DFT results

formula & symmetry & system & experiment & theory & ΔHf [eV per atom] \\
\hline
Heusler YPd2Pb & Fm-3m & - & - & r²SCAN & -0.74 \\
Na3SeF & Pm-3m & - & - & r²SCAN+rVV10 & -1.94 \\
γ′-tetranickel nitride & - & - & - & r²SCAN & 0.09 \\
LiNbO3-type LiUO3 & - & - & formation enthalpy = -1522.3 kJ/mol (298.15 K) & r²SCAN+U & -3.17 \\
K2AgBi intermetallic & Cmcm & - & - & HSEsol & -0.38 \\
molybdenum ruthenium germanide (MoRuGe) & Pnma & spin polarization neglected & - & r²SCAN & -0.07 \\
BrCl & Cmcm & - & - & r²SCAN+D4 & -0.12 \\
LaPt5Sb & R-3m & - & - & r²SCAN & -0.76 \\